{"compound": "anatase titanium dioxide", "system": "F replacing O neighboring a Ti-site vacancy", "method": "HSE06", "remark": "the host may rearrange around F_O–v_Ti(+2); the host may rearrange around F_O–v_Ti(+1)", "(2+/+) level relative to the valence band maximum [eV]": 0.77, "(2+/+) level's depth below the conduction band minimum [eV]": 2.88}